HgBe2Te3 (Cc) by r2SCAN meta-GGA -> ion-clamped dielectric constant (r²SCAN) 8.54
Cu2ZnBr4 (I-42m) by r2SCAN meta-GGA -> ion-clamped dielectric constant (r²SCAN) 4.29
BiAl2S4 (P4/nnc) by r2SCAN meta-GGA -> ion-clamped dielectric constant (r²SCAN) 5.72
beta-GaSe by r2SCAN meta-GGA -> ion-clamped dielectric constant (r²SCAN) 6.79 [experiment: electronic permittivity = 7.44 (hexagonal, in the basal plane)]